Simulation summary

Q: What does r²SCAN+SOC give for IrSi (P21/c, no. 14) ((001)-plane biaxial strain: +2.4%, cell clamped out of plane)?
A: The average DOS within approximately ±0.2 eV of the Fermi level is 0.096 states/eV per atom.